crystal & symmetry & case & functional & remark & result \\
\hline
C20H10BF2N3S4 & P-1, no. 2 & N vacancy, Wyckoff position 2i (0.26, 0.86, 0.28) & r2SCAN+rVV10 with HSE06 band edges & - & ZPL position for electron capture by a center of charge 0 1.30 eV; Franck–Condon relaxation energy on electron trapping by the 0 charge state 0.20 eV; mean energy of the phonons coupled to electron capture by a center of charge 0 126 meV; classical activation energy for non-radiative electron capture by a centre of charge 0 1.51 eV; photoluminescence peak energy for radiative recombination of a conduction-band electron with the defect in charge state 0 1.10 eV; free-to-bound emission linewidth at 300 K (electron capture in charge state 0) 0.38 eV \\
Ca1 P2 Rh1 Ru1 & I-4m2, no. 119 & - & r2SCAN meta-GGA & - & electronic DOS at the Fermi energy 0.36 per eV per atom \\
Cd1 Te1 & - & complex of an In atom occupying a Cd lattice site and a Cd vacancy & HSE06 hybrid DFT & - & M_tot (q = +1) 0 μ_B; M_tot (q = -1) 0 μ_B \\
C-ended W2C (110) (ζ-Fe2N type)–Ag (001) interface & - & - & r2SCAN+rVV10 & - & ideal work of separation 1.97 J m⁻²; work of adhesion Wad (at most 2γ_metal) 1.97 J m⁻²; contact angle (CA) 59 deg; equilibrium interfacial distance d0 2.00 Å \\
InAsSe & Pnma & - & r2SCAN+rVV10 & - & electron mass parallel to the b-axis 0.12 m₀; electron effective mass along [001] 0.20 m₀; electron effective mass along a 0.78 m₀ \\
Ga2 I4 In1 Tl1 & P2/m, no. 10 & - & r2SCAN+rVV10 & - & EFG Vzz (Tl) -2.21 ×10²¹ V/m²; η of the EFG at Tl 0.08; EFG Vzz (In) -0.86 ×10²¹ V/m²; η of the EFG at In 0.11; size of the In NMR quadrupolar coupling CQ 16.1 MHz; maximum indium nuclear quadrupole resonance (NQR) frequency 2.68 MHz \\
La4ZnSe3 & I4/mmm & - & r2SCAN+rVV10 & - & wavelength of the dip in reflectivity 440 nm; reflectivity at the bottom of the spectral dip 19 % \\
Au1 Sb1 V6 & Pm-3, no. 200 & - & r2SCAN meta-GGA & With all its spins parallel, the crystal lies 45 meV per spin above this order in r2SCAN, which is far less than in the model. So its spins don't follow the model, and none of these values can be relied on & paramagnetic Curie temperature θp -1410 K \\
Hf6PtAl2 & P-62m & - & r2SCAN meta-GGA & - & Wulff shape elongation 1; flatness of the crystal's equilibrium form 1.03; area fraction of the dominant facet family in the Wulff shape 47.9 %; average surface energy of the equilibrium crystal shape 2.02 J m⁻²; formation energy of a 5 nm nanoparticle -0.203 eV atom⁻¹; sphericity of the Wulff shape 0.96 \\
NiPdAlF6 & C2/c & - & r2SCAN+U & - & number of electrons in occupied 3d states per Ni atom 8.2; mean energy of the filled nickel 3d states measured from the valence band edge -4.73 eV; number of electrons in occupied 4d states per Pd atom 9.0; mean energy of the filled palladium 4d states measured from the valence band edge -0.99 eV; number of electrons in occupied 3p states per Al atom 0.5; mean energy of the filled aluminum 3p states measured from the valence band edge -7.56 eV \\
Cd1 Ge1 Li2 Se2 Te2 & Aem2, no. 39 & - & HSE12s & doubtful: it includes the strain energy of another functional's geometry & energy relative to the ordered Fmm2 structure 113.7 meV atom⁻¹ \\
Ga3 La10 Te3 & P-62m, no. 189 & - & r2SCAN meta-GGA & - & average La Bader charge 1.00 e; average Ga Bader charge -1.79 e; average Te Bader charge -1.53 e \\